Computed values

At the r2SCAN level, Mg₂TiAlB₈ (space group Pmmm) shows a formation energy of -0.4 eV/atom.
According to LDA, Mn2FePb3 (space group Cmmm) has a formation energy of 0.4 eV/atom.
At the SevenNet-l3i5 (machine-learned potential) level, SrAl₂TiO₆ (space group R32) shows a formation energy of -2.8 eV/atom.
According to r²SCAN+rVV10, C8H12N2O6 (space group P21/c) has a formation energy of -0.6 eV/atom.
According to r²SCAN+rVV10, CsGdAuTe₃ (space group Cmcm) has a formation energy of -1.1 eV/atom.
At the PBEsol level, CsRbBi2S4 (space group C2) shows a formation energy of -0.8 eV/atom.
At the r²SCAN-L level, Mo₂MnS₂Se₄ (space group P3m1) (remark: not the ground state; doubtful: it includes the strain energy of another functional's geometry) shows a formation energy of -0.7 eV/atom.
According to r2SCAN, Tb(SH)S (space group P21/m) has a formation energy of -1.6 eV/atom.
At the r2SCAN level, SrMg₂Rh (space group R3m) shows a formation energy of -0.2 eV/atom.
According to r2SCAN, Ca₄ScS₅ (space group I4/mmm) has a formation energy of -2.3 eV/atom.
At the r2SCAN level, LaMgGeSi (space group I41/amd) shows a formation energy of -0.7 eV/atom.
According to r²SCAN+rVV10, CdGa2Cl4 (space group Pbam) has a formation energy of -1.0 eV/atom.
At the HSE06 level, Y6Au5Sn (space group Cmmm) (remark: doubtful: it includes the strain energy of another functional's geometry) shows a formation energy of -0.9 eV/atom.
According to r2SCAN, RhIn₂ (space group Fm3̄m) has a formation energy of -0.4 eV/atom.
According to r2SCAN, VSeS (space group R3m) has a formation energy of -0.9 eV/atom.
According to r2SCAN, Ta4W3 (space group I4/mmm) has a formation energy of -0.1 eV/atom.
According to r2SCAN, Sr2MnRh2 (space group Immm) has a formation energy of -0.3 eV/atom.
According to MACE-MPA-0 (machine-learned potential), Ba₅CaSr₂Ta₄O₁₈ (space group P6̄) has a formation energy of -3.1 eV/atom.
At the rVV10 level, ZrTi4Se10 (space group P-3m1) shows a formation energy of -1.1 eV/atom.
At the MACE-MPA-0 (machine-learned potential) level, Cs₂Na₂HfSe₄ (space group C222) shows a formation energy of -1.3 eV/atom.
According to r2SCAN, Mn₃O₅ (space group P1̄) has a formation energy of -2.0 eV/atom.
According to r2SCAN, Sr₄Zn₃Al₂Si₁₈ (space group P23) (non-spin-polarized) has a formation energy of -0.2 eV/atom.
At the r2SCAN level, VAl (space group Cmmm) shows a formation energy of -0.3 eV/atom.
According to r2SCAN, Li₂NpZrO₆ (space group R3) has a formation energy of -3.0 eV/atom.